Simulation summary

[r2SCAN with hybrid band edges] La0.8Al0.2O1.29N0.14/4H-SiC interface (remark: a learned potential made the glass; this method failed a lab check: barrier for electrons): conduction-edge offset (barrier for electrons) = 0.24 eV
[r2SCAN+rVV10 with HSE06 band edges] MgB2 (10-10) [P6/mmm]/SnSe2 (0001) [P-3m1] (remark: this method failed a lab check: a barrier's change between two metals on one substrate): Schottky barrier to the conduction band = 0.434 eV, Schottky barrier to the valence band = 0.835 eV
[r2SCAN+rVV10 with HSE06 band edges] NbN (100) [Fm-3m]/AlO2H (100) [Pnma] (remark: this method failed a lab check: a barrier's change between two metals on one substrate): Schottky barrier to the conduction band = 2.84 eV, Schottky barrier to the valence band = 5.01 eV
[r2SCAN+rVV10 with HSE06 band edges] Nb2Se (001) [C2/m]/ZrO2 (001) [P4_2/nmc] (remark: this method failed a lab check: a barrier's change between two metals on one substrate): Schottky barrier to the conduction band = 0.86 eV, Schottky barrier to the valence band = 4.84 eV
[r2SCAN+rVV10 with HSE06 band edges] Nb2Se3 (10-1) [P2_1/m]/As2O5 (101) [P2_12_12_1] (remark: this method failed a lab check: a barrier's change between two metals on one substrate): Schottky barrier to the conduction band = 1.86 eV, Schottky barrier to the valence band = 1.93 eV
[r2SCAN+rVV10 with HSE06 band edges] Pnma TiB(001) on F-43m ThNiSn(110) (remark: this method failed a lab check: a barrier's change between two metals on one substrate): Schottky barrier to the conduction band = -0.05 eV, Schottky barrier to the valence band = 0.28 eV
[HSE06] C54-TiSi2(311) on Si(111) with an chlorine interstitial at the interface, 1.3×10¹⁴ per cm² (remark: another sort of site lies lower; an idealized interface; the same calculation in r2SCAN failed its lab check): n-type Schottky barrier height = 0.41 eV, SBH for holes = 0.74 eV
[r2SCAN+rVV10 with HSE06 band edges] K2NiF4-type Sr2TiO4 (001) with a Pb (111) overlayer: Schottky barrier to the conduction band = 0.904 eV
[r2SCAN with HSE06 band edges] GaP (100) with a Ti5Si3 overlayer (remark: this method failed a lab check: a barrier's change between two contacts on one III–V crystal; this method failed a lab check: a barrier's change between two nitrides or other such compounds on Si or Ge): Schottky barrier to the conduction band = 1.22 eV, Schottky barrier to the valence band = 1.01 eV
[r2SCAN with HSE06 band edges] Sc3Si5 on GaP(110) (remark: this method failed a lab check: a barrier's change between two contacts on one III–V crystal; this method failed a lab check: a barrier's change between two nitrides or other such compounds on Si or Ge): Schottky barrier to the conduction band = 0.985 eV, Schottky barrier to the valence band = 1.25 eV
[r2SCAN with HSE06 band edges] AlN (10-10) with a NiAs overlayer (remark: this method failed its lab check): Schottky barrier to the conduction band = 3.01 eV, Schottky barrier to the valence band = 2.60 eV
[r2SCAN with HSE06 band edges] HfNi2Si2 on Ge(111) (remark: this method failed its lab check): Schottky barrier to the conduction band = 0.64 eV, Schottky barrier to the valence band = 0.01 eV
[r2SCAN with HSE06 band edges] Pt2Sn3 on AlN(000-1) (remark: this method failed its lab check): Schottky barrier to the conduction band = 3.37 eV, Schottky barrier to the valence band = 2.24 eV
[r2SCAN+rVV10 with HSE06 band edges] Nb (110) [Im-3m]/CoAl2O4 (110) [Fd-3m] (remark: this method failed a lab check: a barrier's change between two metals on one substrate): Schottky barrier to the conduction band = 2.22 eV, Schottky barrier to the valence band = 2.87 eV
[r2SCAN with HSE06 band edges] In2AsP (001) with a Ta5B6 overlayer (remark: this method failed its lab check): Schottky barrier to the conduction band = 0.04 eV, Schottky barrier to the valence band = 0.71 eV
[r2SCAN+rVV10 with HSE06 band edges] P-3m1 Sb2Te(0001) on R-3m Ba2NF(10-11) (remark: this method failed a lab check: a barrier's change between two metals on one substrate): Schottky barrier to the conduction band = 1.46 eV, Schottky barrier to the valence band = 0.376 eV